First-principles data

r²SCAN gives Ta2Si in Pnma a 11 component of the elastic stiffness tensor in Voigt notation of 390 GPa, a 12 component of the elastic stiffness tensor in Voigt notation of 188 GPa, a 13 component of the elastic stiffness tensor in Voigt notation of 107 GPa, a 22 component of the elastic stiffness tensor in Voigt notation of 309 GPa, a 23 component of the elastic stiffness tensor in Voigt notation of 144 GPa and a 33 component of the elastic stiffness tensor in Voigt notation of 411 GPa.